formula & space group & system & method & Sommerfeld coefficient γ [mJ/(mol K²)] \\
\hline
ScCo$_2$Pb & #225 & - & PBEsol+DMFT & 40.60 \\
Ti$_3$IrO & #63 & - & PBEsol+DMFT & 10.140 \\
NiS$_2$ & #186 & - & PBEsol+DMFT & 2.844 \\
Sr$_2$Ag$_2$CuO$_2$Se$_2$ & #139 & - & PBEsol+DMFT & 7.776 \\
Co$_5$Pd & #164 & external pressure of 10 GPa & PBEsol+DMFT & 83.22 \\
VCrGaC & #186 & - & PBEsol+DMFT & 9.324 \\
CoMo$_3$ & #71 & [001] axis strained uniaxially by +0.5% & PBEsol+DMFT & 25.132 \\
YNi$_2$P$_2$ & #70 & - & PBEsol+DMFT & 4.550 \\
Co$_2$PdAl$_3$ & #123 & (1 1 0) surface plane, 5.9 Å thin film & PBEsol+DMFT & 26.448 \\
VAu & #65 & - & PBEsol+DMFT & 11.616 \\
ScCoPdAl & #216 & (1 1 0) surface plane, 8.7 Å thin film & PBEsol+DMFT & 6.352 \\
NiAuSn$_2$ & #59 & (0 0 1) surface plane, 9.0 Å thin film & PBEsol+DMFT & 5.788 \\
RhCo7 & Fm-3m & - & PBEsol+DMFT & 95.84 \\
Cu$_2$BiO$_4$ & #88 & - & PBEsol+DMFT & 20.195 \\
HfCo2Ga5 & I4/mmm & - & PBEsol+DMFT & 14.328 \\
Ni3In & P63/mmc & (0001) surface, 6.2 Å film & PBEsol+DMFT & 43.60 \\
Rh$_4$NiCu & #156 & [0001] axis strained uniaxially by -1.6% & PBEsol+DMFT & 44.892 \\
RuIr5 & Cmmm & +1% biaxial strain in the (001) plane & PBEsol+DMFT & 13.212 \\
FeGe$_2$ & #136 & - & PBEsol+DMFT & 0.579 \\
YFe2Ga2C & P4/mmm & - & PBEsol+DMFT & 18.318 \\
VRhCoNi & #47 & - & PBEsol+DMFT & 19.156 \\
RuFe2ZnC & P4/mmm & at 15 GPa & PBEsol+DMFT & 62.75 \\
Co$_2$PdSi$_2$ & #127 & - & PBEsol+DMFT & 8.555 \\
Fe2Se3 & R-3c & - & PBEsol+DMFT & 9.530 \\
La$_3$Co$_3$Sb & #176 & - & PBEsol+DMFT & 34.678 \\
Fe$_3$Ni$_3$C$_2$ & #149 & 2:2 superlattice & PBEsol+DMFT & 67.248 \\
Nb$_{12}$MoW$_3$ & #139 & -1% (001) biaxial strain & PBEsol+DMFT & 44.46 \\
Pb2RuTaO6 & P4/mmm & - & PBEsol+DMFT & 25.29 \\
LaRu$_2$GeSi & #107 & - & PBEsol+DMFT & 5.415 \\
Sc$_2$NiAs & #38 & -2% (001) biaxial strain & PBEsol+DMFT & 5.424 \\
Pt$_2$Co$_5$Cu & #65 & - & PBEsol+DMFT & 106.08 \\
CoPdB2 & P21/c & +1% uniaxial strain along [010] & PBEsol+DMFT & 7.444 \\